Simulation summary

- tetragonal HfPdHg2 (P4/mmm): MS-PBEl cell volume V (4 atoms) 76.81 Å³, volume per atom 19.20 Å³
- cubic Zr6Co8Ni8Ga7 (Fm-3m): GGA-PBE cell volume V 1580 Å³, number of atoms in the cell 116, volume per atom 13.62 Å³